First-principles data

## orthorhombic CaAgO₂ (space group Cmme, No. 67)
r2SCAN meta-GGA results
DOS(E_F): 0.18 per eV per atom

## hexagonal BaPtBi (space group P6̄m2, No. 187)
r2SCAN+rVV10 results
DOS(E_F): 0.65 per eV per atom

## orthorhombic NiGaAl (space group Pnma, No. 62)
r2SCAN meta-GGA results
DOS(E_F): 0.35 per eV per atom

## rhombohedral V₂CS₂ (space group R3̄m, No. 166)
r2SCAN+rVV10 results
DOS(E_F): 0.31 per eV per atom

## tetragonal ZrIr₅Al₄ (space group P4/mmm, No. 123)
r2SCAN meta-GGA results
DOS(E_F): 0.21 per eV per atom

## monoclinic La₂RuAg (space group P2/m, No. 10)
r2SCAN meta-GGA results
DOS(E_F): 0.59 per eV per atom

## LiUTiS4 (space group Imma)
r2SCAN meta-GGA results
DOS(E_F): 0.47 per eV per atom

## orthorhombic TaV₁₄Mo (space group Cmmm, No. 65)
r2SCAN meta-GGA results
DOS(E_F): 1.27 per eV per atom

## monoclinic MnIn₂Ti₂S₆ (space group C2/m, No. 12)
r2SCAN meta-GGA results
DOS(E_F): 0.074 per eV per atom

## monoclinic NiRu₃P₄ (space group Pm, No. 6)
r2SCAN meta-GGA results
DOS(E_F): 0.27 per eV per atom

## YTiRh2 (space group P4/mmm)
r2SCAN meta-GGA results
DOS(E_F): 0.70 per eV per atom

## tetragonal YTiSb (space group I4/mmm, No. 139)
r2SCAN meta-GGA results
DOS(E_F): 0.60 per eV per atom

## tetragonal Rh₂IrO₆ (space group P4₂/mnm, No. 136)
r2SCAN meta-GGA results
DOS(E_F): 0.44 per eV per atom

## CrFe11Si4 (space group R-3m)
r2SCAN meta-GGA results
DOS(E_F): 0.61 per eV per atom

## Pd4Si (space group P4/nbm)
r2SCAN meta-GGA results
DOS(E_F): 0.40 per eV per atom

## monoclinic Sr₂In₂Ge₃ (space group C2/m, No. 12)
r2SCAN meta-GGA results
DOS(E_F): 0.34 per eV per atom

## tetragonal BaIn₂Sb (space group P4mm, No. 99)
r2SCAN+rVV10 results
DOS(E_F): 0.22 per eV per atom

## Ag2Au (space group Immm)
r2SCAN meta-GGA results
DOS(E_F): 0.24 per eV per atom

## orthorhombic Zn₅Al (space group Amm2, No. 38)
r2SCAN meta-GGA results
DOS(E_F): 0.26 per eV per atom

## orthorhombic Sc₆Co₂Au (space group Immm, No. 71)
r2SCAN meta-GGA results
DOS(E_F): 0.84 per eV per atom

## K2NaMgF6 (space group Fm-3m)
r2SCAN meta-GGA results
DOS(E_F): 0.81 per eV per atom

## orthorhombic Mn₄FeCo₃ (space group Immm, No. 71)
r2SCAN meta-GGA results
DOS(E_F): 0.25 per eV per atom

## hexagonal BaNiSbH₂ (space group P6₃/mmc, No. 194)
r2SCAN meta-GGA results
DOS(E_F): 0.32 per eV per atom

## monoclinic SrAu₂Sn₂ (space group C2/m, No. 12)
r2SCAN meta-GGA results
DOS(E_F): 0.38 per eV per atom